* rhombohedral K₃Au₃As₂ [R-3m, #166]: r²SCAN+rVV10 energy above the convex hull 0.0 meV per atom, cohesive energy (E_coh) 3.08 eV/atom, theoretical density 6.66 g/cc, E_form (SOC) -0.534 eV/atom
* rhombohedral K₃Rh₃NpS₈ [R-3m, #166]: r2SCAN energy above the convex hull 47 meV per atom, cohesive energy (E_coh) 4.25 eV/atom, theoretical density 4.66 g/cc, E_form (SOC) -1.138 eV/atom
* ZrAtBr3 [Cc]: r²SCAN+rVV10 energy above the convex hull 10 meV per atom, theoretical density 5.01 g/cc, E_form (SOC) -1.343 eV/atom
* orthorhombic Fe₅O₇F₃ [Pmn2₁, #31]: r²SCAN+U energy above the convex hull 101 meV per atom, theoretical density 4.68 g/cc